Task: estimate the HSE06 result for C11H15Cl2NO2 (P21).
Answer: calculated smallest valence-to-conduction band separation at the same k-point 5.18 eV and calculated band-gap energy (incl. SOC) 5.18 eV

Task: estimate the r2SCAN result for PtSiP (Pbca).
Answer: splitting of the top two valence bands 0.69 eV

Task: estimate the HSE06 result for the (110) face of YZrCo2 (P4/mmm, no. 123) (thickness t = 6.8 Å) (remark: doubtful).
Answer: electron work function 3.67 eV

Q: What does HSE06 give for a Si–Au defect pair (Si_i–Au_Si) in Si-I (remark: Au_Si–Si_i(+1) has rearranged away from the named sites)?
A: The Eb (Fermi energy at the valence band edge, energy released on pairing) is 2.58 eV and the Eb (Fermi energy at mid-gap, energy released on pairing) is 3.34 eV.